{"compound": "MnScP", "space_group": "Pnma, #62", "method": "r²SCAN", "states at the Fermi level per eV per atom of its element (Sc 3d)": 0.21, "states at the Fermi level per eV per atom of its element (Mn 3d)": 0.43, "states at the Fermi level per eV per atom of its element (P 3p)": 0.037}
{"compound": "Ag6Zn6Bi", "space_group": "Immm", "method": "r²SCAN", "states at the Fermi level per eV per atom of its element (Ag 4d)": 0.029, "states at the Fermi level per eV per atom of its element (Zn 3d)": 0.005, "states at the Fermi level per eV per atom of its element (Bi 6s)": 0.023, "states at the Fermi level per eV per atom of its element (Bi 6p)": 0.36}
{"compound": "Al₆MnSi₂", "space_group": "P6̄2m, #189", "method": "r²SCAN", "states at the Fermi level per eV per atom of its element (Mn 3d)": 0.82, "states at the Fermi level per eV per atom of its element (Al 3p)": 0.12, "states at the Fermi level per eV per atom of its element (Si 3p)": 0.22}
{"compound": "Sn₄GaIn", "space_group": "Immm, #71", "method": "r²SCAN", "states at the Fermi level per eV per atom of its element (In 5s)": 0.12, "states at the Fermi level per eV per atom of its element (In 5p)": 0.25, "states at the Fermi level per eV per atom of its element (Ga 4s)": 0.091, "states at the Fermi level per eV per atom of its element (Ga 4p)": 0.31, "states at the Fermi level per eV per atom of its element (Sn 5s)": 0.076, "states at the Fermi level per eV per atom of its element (Sn 5p)": 0.36}
{"compound": "IrScGe", "space_group": "Pnma, #62", "method": "r²SCAN", "states at the Fermi level per eV per atom of its element (Sc 3d)": 0.33, "states at the Fermi level per eV per atom of its element (Ir 5d)": 0.20, "states at the Fermi level per eV per atom of its element (Ge 4s)": 0.013, "states at the Fermi level per eV per atom of its element (Ge 4p)": 0.14}
{"compound": "Ba2Mg2Zn3", "space_group": "C2/m", "method": "r²SCAN", "states at the Fermi level per eV per atom of its element (Ba 5d)": 1.13, "states at the Fermi level per eV per atom of its element (Zn 3d)": 0.007}
{"compound": "Ti₃Te", "space_group": "I4̄, #82", "method": "r²SCAN", "states at the Fermi level per eV per atom of its element (Ti 3d)": 0.84, "states at the Fermi level per eV per atom of its element (Te 5s)": 0.009, "states at the Fermi level per eV per atom of its element (Te 5p)": 0.042}
{"compound": "Sr2Cu2Sn", "space_group": "C2/c", "method": "r²SCAN", "states at the Fermi level per eV per atom of its element (Sr 4d)": 0.23, "states at the Fermi level per eV per atom of its element (Cu 3d)": 0.030, "states at the Fermi level per eV per atom of its element (Sn 5s)": 0.010, "states at the Fermi level per eV per atom of its element (Sn 5p)": 0.14}